DFT-PBEsol predicts that ScAgZnAl (F-43m) has a unit-cell volume (Z = 4) of 265.3 Å³.
DFT-PBE gives PrCo2Zn2 (Cmcm) a unit-cell volume (20 atoms) of 344.2 Å³ and a volume per atom of 17.21 Å³.
PET-OMat-S (machine-learned potential) gives WCoNi6 (Fmmm) a unit-cell volume (Z = 4) of 362.4 Å³ and a volume per atom of 11.33 Å³.
PET-OMAD-S (machine-learned potential) gives C40 tantalum disilicide a unit-cell volume (9 atoms) of 128.8 Å³.
DFT-PBEsol predicts that Al3GaAs2Sb2 (Pm) has a unit-cell volume (16 atoms) of 415.1 Å³ and a volume per atom of 25.95 Å³.
DFT-r2SCAN predicts that calcium tetrafluoroborate (I-4m2) has a unit-cell volume of 268.2 Å³ and a number of atoms in the cell of 22.
DFT-r2SCAN gives Cu3P (Pm-3m) a unit-cell volume of 81.79 Å³, a number of formula units Z of 1 and a volume per atom of 20.45 Å³.
PET-OMat-S (machine-learned potential) gives Ti4RuAu (P4/mmm) a unit-cell volume (6 atoms) of 97.79 Å³.
DFT-r2SCAN gives K3Eu(PO4)2 (P21/m) a unit-cell volume of 397.0 Å³ and a number of atoms in the cell of 28.
DFT-r2SCAN predicts that La3Rh4In2 (C2/m) has a unit-cell volume of 409.5 Å³ and a number of atoms in the cell of 18.
DFT-PBE gives Mn5Ga3Pb2 (Cmcm) a unit-cell volume (Z = 4) of 679.6 Å³ and a volume per atom of 16.99 Å³.
DFT-r2SCAN predicts that BaInNb2N5 (P21) has a unit-cell volume (Z = 2) of 317.2 Å³.
DFT-PBE gives SnSi2O6 (C2) a unit-cell volume of 267.4 Å³ and a number of atoms in the cell of 18.
DFT (LDA) predicts that cobalt disilicide (I4/mcm) has a unit-cell volume of 139.5 Å³ and a number of formula units Z of 4.
OFR2 gives Sc4MoAl3 (I4/mmm) a unit-cell volume (Z = 2) of 300.6 Å³.
rigid-ion Morse (force field) predicts that CaTiO3 (R-3) has a unit-cell volume (hexagonal axes, Z = 6) of 370.7 Å³ and a volume per atom of 12.36 Å³.
r2SCAN+D4+SOC predicts that radium difluoride (Fm-3m) has a unit-cell volume of 258.6 Å³ and a number of formula units Z of 4.
DFT-r2SCAN gives K3SiF7 (P4/mbm) a unit-cell volume (22 atoms) of 319.7 Å³.
r2SCAN+rVV10 gives Tl2GeI2Cl2 (I4/mmm) a unit-cell volume of 461.4 Å³, a number of atoms in the cell of 14 and a volume per atom of 32.96 Å³.
DFT-r2SCAN predicts that VNi (Pmma) has a unit-cell volume of 47.12 Å³ and a number of atoms in the cell of 4.
DFT-r2SCAN gives MnFe2Ni2 (P4/mmm) a unit-cell volume (10 atoms) of 118.1 Å³.
DFT-r2SCAN gives ScSn2NbO6 (P4/mmm) a unit-cell volume of 132.7 Å³ and a number of atoms in the cell of 10.
DFT-PBEsol gives In2GaAlSb4 (Pm) a unit-cell volume of 256.3 Å³ and a number of formula units Z of 1.
rVV10 gives CdSnS2 (P63mc) a unit-cell volume of 217.5 Å³ and a number of atoms in the cell of 8.